Simulation summary

r2SCAN+U run on AsNiO₆Sr₂ in #225 finished: interband ε_2 at 3 eV = 0.05, interband ε_2 at 5 eV = 1.1
r²SCAN run on intermetallic Li₈Hg₃ in #166 finished: interband ε_2 at 3 eV = 0.74, interband ε_2 at 5 eV = 2.5
r²SCAN run on Sc2Mg2Ag2AuZn in P-4m2 finished: interband ε_2 at 3 eV = 9.1, interband ε_2 at 5 eV = 8.5
r²SCAN run on intermetallic Zr₂NiIr in #31 finished: interband ε_2 at 0.5 eV = 70, interband ε_2 at 0.75 eV = 50, interband ε_2 at 1 eV = 38, interband ε_2 at 1.25 eV = 28, interband ε_2 at 1.5 eV = 28, interband ε_2 at 2 eV = 24
r²SCAN run on AsHfSbTi in #164 finished: interband ε_2 at 0.5 eV = 53, interband ε_2 at 0.75 eV = 41, interband ε_2 at 1 eV = 34, interband ε_2 at 1.25 eV = 26, interband ε_2 at 1.5 eV = 20, interband ε_2 at 2 eV = 19
r²SCAN run on Ba2PdZn6 in P-3m1 finished: interband ε_2 at 3 eV = 6.6, interband ε_2 at 5 eV = 3.6
r²SCAN run on yttrium palladium silicide YPd₂Si in #62 finished: interband ε_2 at 0.5 eV = 48, interband ε_2 at 0.75 eV = 34, interband ε_2 at 1 eV = 27, interband ε_2 at 1.25 eV = 28, interband ε_2 at 1.5 eV = 26, interband ε_2 at 2 eV = 22
r²SCAN run on intermetallic La₄RhIrAu₂ in #10 finished: interband ε_2 at 0.5 eV = 52, interband ε_2 at 0.75 eV = 18, interband ε_2 at 1 eV = 17, interband ε_2 at 1.25 eV = 24, interband ε_2 at 1.5 eV = 28, interband ε_2 at 2 eV = 17
r2SCAN+rVV10 run on lanthanum antimonide LaSb₃ in #221 finished: interband ε_2 at 3 eV = 16, interband ε_2 at 5 eV = 5.4
r²SCAN run on intermetallic YbRh in #221 finished: interband ε_2 at 3 eV = 7.5, interband ε_2 at 5 eV = 9.6
r²SCAN run on scandium gallium sulfide Sc₆GaS₄ in #63 finished: interband ε_2 at 3 eV = 6.3, interband ε_2 at 5 eV = 5.7
r²SCAN run on CuNi2Te4 in Fd-3m finished: interband ε_2 at 3 eV = 7.2, interband ε_2 at 5 eV = 7.8
r2SCAN+rVV10 run on GeSi₂Te₃Y₆ in #12 finished: interband ε_2 at 3 eV = 8.8, interband ε_2 at 5 eV = 11
r²SCAN run on intermetallic Y₂MgAl₂ in #127 finished: interband ε_2 at 0.5 eV = 53, interband ε_2 at 0.75 eV = 55, interband ε_2 at 1 eV = 35, interband ε_2 at 1.25 eV = 23, interband ε_2 at 1.5 eV = 14, interband ε_2 at 2 eV = 15
r²SCAN run on CuZn8 in I4/mmm finished: interband ε_2 at 0.5 eV = 22, interband ε_2 at 0.75 eV = 58, interband ε_2 at 1 eV = 65, interband ε_2 at 1.25 eV = 45, interband ε_2 at 1.5 eV = 24, interband ε_2 at 2 eV = 10
r²SCAN run on intermetallic Zr₃CoGa₅ in #189 finished: interband ε_2 at 3 eV = 18, interband ε_2 at 5 eV = 13